Calculated properties

[PBEsol] NaBa3Ta2O9 [#164]: unit cell volume = 215.3 Å³, number of formula units Z = 1
[r²SCAN] ZrH2 [#166]: unit cell volume (hexagonal axes, 9 atoms) = 82.89 Å³
[r2SCANh] Be16SnGe15As32 [#81]: unit cell volume (64 atoms) = 1267 Å³
[PET-OMAD-S (machine-learned potential)] ZrSnPt6 [#225]: unit cell volume = 511.6 Å³, number of atoms in the cell = 32
[HSE06] Cd7S2Se2Te3 [#160]: unit cell volume (hexagonal axes) = 1283 Å³, number of atoms in the cell = 42
[r2SCAN+rVV10] La2SbO5 [#2]: unit cell volume = 500.5 Å³, number of formula units Z = 4, volume per atom = 15.64 Å³
[WC] CsRbK2Cl4 [#10]: unit cell volume = 271.0 Å³, number of atoms in the cell = 8
[WC] In2GaAlN4 [#156]: unit cell volume = 106.8 Å³, number of atoms in the cell = 8
[HSE06] layered LiNbO2: unit cell volume (Z = 2) = 75.36 Å³
[SevenNet-0+D3(BJ) (machine-learned potential)] C10H6Br6N2O2 [#2] (remark: doubtful: it relaxed to a cell whose proportions differ from the given one's by over 8%): unit cell volume = 392.8 Å³, number of formula units Z = 1
[PET-MAD-S 1.6 (machine-learned potential)] Sr2PtCd [#160]: unit cell volume (hexagonal axes, Z = 3) = 436.7 Å³
[r²SCAN] C54 TiGe2 [#70]: unit cell volume (24 atoms) = 380.0 Å³
[PET-OMAD-S (machine-learned potential)] Sn2HgSeTe2 [P-3m1]: unit cell volume = 167.3 Å³, number of formula units Z = 1
[PBEsol+D3(BJ)] NaClF6 [R-3]: unit cell volume (hexagonal axes) = 297.3 Å³, number of atoms in the cell = 24
[r²SCAN] Pd8SbSe2 [#12]: unit cell volume (Z = 2) = 359.5 Å³, volume per atom = 16.34 Å³
[r²SCAN] ScNi4As2 [#136]: unit cell volume (Z = 2) = 184.2 Å³, volume per atom = 13.16 Å³
[PBEsol] Sr2ScO4 [#139]: unit cell volume (Z = 2) = 205.5 Å³
[PBEsol] SrCd4 [#139]: unit cell volume = 257.1 Å³, number of formula units Z = 2
[r²SCAN] K4Ge2SiTe6 [#2]: unit cell volume = 920.9 Å³, number of atoms in the cell = 26
[PBE+U] Li3V6O13 [#12]: unit cell volume (Z = 2) = 488.0 Å³
[r²SCAN] elpasolite Rb2KHoF6 [#225]: unit cell volume (40 atoms) = 802.0 Å³, volume per atom = 20.05 Å³
[r²SCAN] CaZn2Ga3 [#71]: unit cell volume (Z = 4) = 447.8 Å³
[PBEsol] TaSi4C5 [#156]: unit cell volume (10 atoms) = 110.7 Å³, volume per atom = 11.07 Å³
[r²SCAN] CaPd2O2(SeO4) [Pnma]: unit cell volume (Z = 4) = 578.0 Å³
[r²SCAN] SrCaHg2O4 [#166]: unit cell volume (hexagonal axes) = 448.6 Å³, number of atoms in the cell = 24
[PET-MAD-S 1.6 (machine-learned potential)] GeSi3C4 [P3m1]: unit cell volume = 86.00 Å³, number of formula units Z = 1
[PBEsol] Sc2BiS [#12]: unit cell volume = 168.7 Å³, number of atoms in the cell = 8
[r²SCAN] PrNiZn [#189]: unit cell volume = 173.3 Å³, number of atoms in the cell = 9, volume per atom = 19.26 Å³
[r2SCAN+rVV10] elpasolite Cs2NaYF6 [Fm-3m]: unit cell volume = 716.8 Å³, number of formula units Z = 4
[r2SCAN+rVV10] Mg2ZnBN3 [#47]: unit cell volume = 87.78 Å³, number of atoms in the cell = 7, volume per atom = 12.54 Å³
[r2SCAN+rVV10] CsRbCeBr6 [P-31c]: unit cell volume (18 atoms) = 783.7 Å³
[r²SCAN] CeFe2H6 [P6/mmm]: unit cell volume = 76.59 Å³, number of formula units Z = 1, volume per atom = 8.510 Å³